Computed values

1. Ni6V2O9 (P-31c): PBE0 unit cell volume (34 atoms) 325.7 Å³, volume per atom 9.580 Å³
2. Cs2TlF6 (Fm-3m): DFT-r2SCAN unit cell volume 770.8 Å³, number of formula units Z 4
3. Hf2SnO6 (P-3m1): DFT-r2SCAN unit cell volume (Z = 1) 97.35 Å³
4. Pd5TlP3 (Cmcm): DFT-r2SCAN cell volume (Z = 4) 617.4 Å³
5. C16H12Te2 (P21): rVV10 unit cell volume 698.8 Å³, number of formula units Z 2
6. ZrGa4 (Cmmm): DFT-r2SCAN unit cell volume 343.8 Å³, number of formula units Z 4
7. La2ZnPtO6 (R-3): PET-OMat-S (machine-learned potential) conventional cell volume (hexagonal axes, Z = 3) 385.5 Å³
8. Sn4GeSi3 (P3m1): GFN1-xTB (tight binding) unit cell volume 215.7 Å³, number of formula units Z 1
9. In3GaTeSe3 (R3m): rev-vdW-DF2 volume of the unit cell (hexagonal axes) 720.0 Å³, number of formula units Z 3
10. face-centered cubic Zr: EAM (force field) cell volume 93.44 Å³, number of atoms in the cell 4, volume per atom 23.36 Å³
11. CsN5 (I4cm): DFT-r2SCAN cell volume 428.6 Å³, number of formula units Z 4, volume per atom 17.86 Å³
12. Co2B (Fddd): DFT-r2SCAN unit cell volume (48 atoms) 412.8 Å³
13. SiSn (Amm2): PET-OMat-S (machine-learned potential) unit cell volume 445.8 Å³, number of formula units Z 8
14. AlScGe2O7 (C2): SevenNet-l3i5 (machine-learned potential) volume of the unit cell (Z = 2) 257.0 Å³
15. Co2PtNi9 (P-3m1): DFT-r2SCAN unit cell volume 133.0 Å³, number of atoms in the cell 12
16. CaIn4Pb5 (P4/mmm): DFT-r2SCAN conventional cell volume (Z = 2) 570.8 Å³